Simulation summary

monoclinic Ga<sub>2</sub>Te<sub>3</sub> (C2/m) by DFT (LDA) -> volume of the conventional unit cell (20 atoms) 581.7 Å³
rhombohedral Ba<sub>2</sub>MnB<sub>6</sub>O<sub>12</sub> (R-3) by r2SCAN+U -> volume of the conventional unit cell (hexagonal axes, Z = 3) 742.1 Å³
MoP (P-6m2) by SCAN -> volume of the conventional unit cell (2 atoms) 28.61 Å³, volume per atom 14.30 Å³
W2Nb2S3Se5 (Pm) by GFN1-xTB (tight binding) -> volume of the conventional unit cell 209.7 Å³, number of atoms in the cell 12